Calculated properties

Formula	Space group	System	Theory	Remark	Result
SiGe₅	Imm2	-	PBEsol	-	mean atomic volume 22 Å3/atom
PdSb₂O₆	P3̄1m	-	r2SCAN	-	hydrostatic pressure coefficient of the energy gap -0.2 meV/GPa; calculated derivative of the band gap with respect to ln V 0.03 eV; calculated rate of change of the minimum vertical gap with the natural logarithm of volume -0.05 eV; logarithmic volume derivative of the magnetic moment 0.02; bulk modulus 127 GPa
non-crystalline HfYTiZrOx (Hf:Y:Ti:Zr = 50:28:14:8)	-	-	r2SCAN+rVV10	a learned potential made the glass	density ρ 7.327 g/cm3; E-modulus 142.425 GPa; average cation CN 6.411; mean bond length 2.153 angstrom; ΔE_form -3.726 eV atom⁻¹
Yb₂Ge(1 0 0)	Pnma	outermost layer Yb, subsurface 2 Ge	r2SCAN	-	workfunction 2.8 eV
MoBaN₃	C2/m	-	r2SCAN shifted to the HSE06 gap	-	RI at 589 nm (almost normal to the bc plane) 3.66; nb(589 nm) 2.46; index of refraction at 589 nm for light polarized 4° from the c-axis 3.06
non-crystalline SiC (atomic ratio Si:C = 46:54, 2.441 g/cm3)	-	-	r2SCAN+rVV10	a learned potential made the glass	E-modulus 216.210 GPa; mean bond length 1.904 angstrom; ΔE_form 0.335 eV atom⁻¹; pressure (−Tr(σ)/3) -10.303 GPa
Fm-3m CoSi2(111) on P4/nmm SnO(001)	-	-	r2SCAN+rVV10 with HSE06 band edges	this method failed a lab check: a barrier's change between two metals on one substrate	n-SBH -0.22 eV; p-SBH 0.46 eV
LaY5Sb6	C2/m	(010) surface, 13.1 Å film	HSE06	doubtful: it includes the strain energy of another functional's geometry	surface energy per unit area 1.1 J/m2
ReKCl₆	R3̄	-	r2SCAN	-	lowest zone-center optical phonon frequency (negative if imaginary) 43.75 cm^-1
junction between β-(Al₀.₆₂₅Ga₀.₃₇₅)₂O₃ and β-Al₀.₇₅In₀.₂₅GaO₃, coherently strained to (010)-oriented β-Al₀.₇₅In₀.₂₅GaO₃	-	-	a dielectric-dependent hybrid + SOC	-	band offset CBM(β-Al0.75In0.25GaO3) − CBM(β-(Al0.625Ga0.375)2O3) -0.753 eV; calculated energy gap of β-(Al0.625Ga0.375)2O3 6.400 eV; calculated energy gap of β-Al₀.₇₅In₀.₂₅GaO₃ 5.548 eV
Pd₂BiO₄	P1̄	p-type transport	HSE06 + SOC	-	S at carrier concentration 1e+18 cm⁻³ and T = 900 K 142 μV/K; S at carrier concentration 1e+19 cm⁻³ and T = 900 K 191 μV/K; S at carrier concentration 1e+20 cm⁻³ and T = 900 K 315 μV/K; S at carrier concentration 1e+21 cm⁻³ and T = 900 K 147 μV/K
CoLi₃H₆	C2/m	-	r2SCAN	-	E above hull 25 meV atom⁻¹; cohesive energy of the solid 2.71 eV atom⁻¹; density ρ 2.01 g/cm3
AlZn₂Mg₆	Immm	-	r2SCAN	-	unscreened free-electron (Drude) plasma energy 5.62 eV; minimum Drude plasma frequency over polarization directions 5.27 eV; ħω of the lowest plasmon 11.78 eV; plasmonic figure of merit −ε′/ε″ at 633 nm 1.7; αs (opaque sample) 16 %; fraction of daylight transmitted by a 10-nm-thick film 17 %
YZrO2	P4/mmm	-	r2SCAN	-	formation energy -2.7 eV atom⁻¹
half-Heusler BiPtLa	F4̄3m	-	HSE06	-	calculated bandgap energy 0.0 eV
La₂O₂Se	P3̄m1	at 300 K	r2SCAN	-	single-grain lattice thermal conductivity κl (a axis, 100 nm grain) 6.7 W m⁻¹ K⁻¹; κL ∥ b (within one 100 nm grain) 6.7 W m⁻¹ K⁻¹; lattice thermal conductivity along the c axis within a single 100 nm grain 4.9 W m⁻¹ K⁻¹
PtRhY₂Si₄	Amm2	-	r2SCAN	-	product of resistivity and electron mean free path along the least favourable axis 38.7 ×10⁻¹⁶ Ω m²
Ba2NiOsO6	P-3m1	189Os Mössbauer spectrum	r2SCAN	-	average isomer shift relative to a ¹⁸⁹Ir source -0.79 mm/s
Cu₃Pd₂La₃	Cmcm	-	r2SCAN	-	width of the hyperbolic frequency range 0.00 eV; absorptive part ε2 of the interband dielectric function averaged from 800 to 2500 nm 40
BaBi2B4O10	P21/c	(001) surface, ending in O over BO3, BiO, BaBi, O, B, 2 B, O, O, 2 O, 2 O, O, O, 2 B, B, O and BaBi2O	r2SCAN	-	surface energy per unit area 0.3 J/m2
LaCu2In2	C2/m	-	r2SCAN+rVV10	-	density ρ 7.73 g/cm3; decomposition energy ΔEd (compound minus competing phases) 31 meV atom⁻¹; cohesive energy of the solid 3.94 eV atom⁻¹; N(EF) 0.52 per eV per atom
Pd7Al3	C2/m	-	r2SCAN	-	PDOS(EF) of palladium 4d orbitals per eV per atom of Pd 0.20; PDOS(EF) of aluminum 3p orbitals per eV per atom of Al 0.29
ZnHg₂Te₃	Cc	-	r2SCAN+rVV10	without LO-TO splitting	top zone-centre optical mode 178 cm^-1
amorphous LaAlO3	-	Si on Al's site	HSE06	this method missed its lab check; a learned potential made the glass	trap level σ over sites (vertical transition -1 → 0, energies from Ev) 0.39 eV